DFT results

| crystal | symmetry | functional | number of 4d electrons per yttrium atom in filled states | Y 4d-band center vs. E$_F$ (occupied states) [eV] | number of 3p electrons per phosphorus atom in filled states | P 3p-band center vs. E$_F$ (occupied states) [eV] | number of 2p electrons per oxygen atom in filled states | O 2p-band center vs. E$_F$ (occupied states) [eV] |
|---|---|---|---|---|---|---|---|---|
| Y8P3OSe4 | R-3m | r²SCAN | 1.9 | -3.45 | 3.9 | -3.56 | 5.0 | -5.47 |